Crystal, Symmetry, Theory, Remark, Result
Pd2Tl3, P-3m1, GGA-PBEsol, -, volume of the conventional unit cell 107.6 Å³; number of formula units Z 1
Ge, I4/mmm, LDA, -, volume of the conventional unit cell (8 atoms) 189.0 Å³
Hf2Mn3Ta, P6_3/mmc, r²SCAN, -, volume of the conventional unit cell (12 atoms) 199.9 Å³; volume per atom 16.66 Å³
GdLaO2, R-3m, r²SCAN, -, "volume of the conventional unit cell (hexagonal axes, Z = 3) 190.9 Å³"
Cu3Ni, P-6m2, MACE-MPA-0 (machine-learned potential), -, volume of the conventional unit cell (4 atoms) 46.69 Å³; volume per atom 11.67 Å³
ordered Cd0.5Hg0.5S0.5Se0.25Te0.25, Amm2, Stillinger-Weber (force field), -, volume of the conventional unit cell (16 atoms) 443.4 Å³; volume per atom 27.71 Å³
Ge2N16Si9Ti, Pm, r²SCAN, -, volume of the conventional unit cell (Z = 1) 307.2 Å³
Cl4InOOs, C2/m, rVV10, -, volume of the conventional unit cell (14 atoms) 303.0 Å³
HfSbTi, I4mm, r2SCAN+SOC, -, volume of the conventional unit cell 119.7 Å³; number of atoms in the cell 6; volume per atom 19.95 Å³
Gd5Sb3, P6_3/mcm, r2SCAN+rVV10, -, volume of the conventional unit cell (Z = 2) 452.5 Å³; volume per atom 28.28 Å³
ZnCN2 (zinc cyanamide), R-3m, GGA-PBE, -, "volume of the conventional unit cell (hexagonal axes, 12 atoms) 131.9 Å³"
AsMg2Na2Sb, Pmma, PET-MAD-S 1.6 (machine-learned potential), -, volume of the conventional unit cell 300.0 Å³; number of formula units Z 2
Cu6Ge2Y, P4/mmm, r²SCAN, -, volume of the conventional unit cell 130.0 Å³; number of atoms in the cell 9
NaBH4 (sodium borohydride), P4_2/nmc, rVV10, -, volume of the conventional unit cell (12 atoms) 106.3 Å³
Mg2Sc2Te5, C2/m, r2SCAN+rVV10, -, volume of the conventional unit cell (18 atoms) 512.8 Å³; volume per atom 28.49 Å³
Hg3S2Se, P-3m1, GGA-PBE, -, volume of the conventional unit cell (Z = 1) 136.4 Å³; volume per atom 22.74 Å³
C5H6N2O5, P-1, PET-MAD-S 1.6+D3(BJ) (machine-learned potential), -, volume of the conventional unit cell (36 atoms) 328.8 Å³
BeS3ScTl, Cmcm, r²SCAN, -, volume of the conventional unit cell (24 atoms) 518.4 Å³; volume per atom 21.60 Å³
MnCoTi2O6, R3, MACE-MPA-0 (machine-learned potential), not the ground state, volume of the conventional unit cell (hexagonal axes) 332.4 Å³; number of formula units Z 3
InPt3, R-3m, LDA, -, "volume of the conventional unit cell (hexagonal axes, Z = 3) 188.2 Å³"
chalcopyrite lithium gallium telluride, -, r2SCAN+rVV10, -, volume of the conventional unit cell (16 atoms) 471.7 Å³; volume per atom 29.48 Å³
ordered SnTe0.25Se0.75, Pm-3m, PET-MAD-S 1.6 (machine-learned potential), -, volume of the conventional unit cell (8 atoms) 230.3 Å³
NiSbSn, R-3m, LDA, -, "volume of the conventional unit cell (hexagonal axes, Z = 6) 359.5 Å³"
SiSn, I2_12_12_1, GGA-PBEsol, -, volume of the conventional unit cell 425.4 Å³; number of formula units Z 8; volume per atom 26.59 Å³